DFT results

When Li4CrF7 in F-43m is calculated with r2SCAN+U shifted to the HSE06 gap, the onset of direct absorption at 10 per μm is 8.42 eV, the direct absorption at 589 nm is 0.00 per μm and the efficiency of an ideal solar cell 0.5 μm thick by direct absorption is 0.0 %. We ran r2SCAN+U+rVV10 shifted to the HSE06 gap on WOF3 in C2/m and found that its onset of direct absorption at 10 per μm is 1.05 eV and its efficiency of an ideal solar cell 0.5 μm thick by direct absorption is 19.0 %. When Y3CuSe6 in P2_1/m is calculated with r2SCAN shifted to the HSE06 gap, the onset of direct absorption at 10 per μm is 1.74 eV and the efficiency of an ideal solar cell 0.5 μm thick by direct absorption is 29.2 %. We ran r2SCAN+U shifted to the HSE06 gap on Na3VP3O9N in P2_13 and found that its onset of direct absorption at 10 per μm is 6.46 eV, its direct absorption at 589 nm is 0.00 per μm and its efficiency of an ideal solar cell 0.5 μm thick by direct absorption is 0.9 %. We ran r2SCAN shifted to the HSE06 gap on MgP3O9 in Cc and found that its onset of direct absorption at 10 per μm is 1.32 eV and its efficiency of an ideal solar cell 0.5 μm thick by direct absorption is 31.6 %. When La2Tc2O7 in Fd-3m is calculated with r2SCAN shifted to the HSE06 gap, the onset of direct absorption at 10 per μm is 3.21 eV, the direct absorption at 589 nm is 0.00 per μm and the efficiency of an ideal solar cell 0.5 μm thick by direct absorption is 4.3 %. We ran r2SCAN+rVV10 shifted to the HSE06 gap on BaTe2 in C2/c and found that its onset of direct absorption at 10 per μm is 1.31 eV and its efficiency of an ideal solar cell 0.5 μm thick by direct absorption is 26.0 %. We ran r2SCAN+U shifted to the HSE06 gap on Mn3V2Si3O12 in P-1 and found that its onset of direct absorption at 10 per μm is 6.74 eV, its direct absorption at 589 nm is 0.00 per μm and its efficiency of an ideal solar cell 0.5 μm thick by direct absorption is 2.5 %.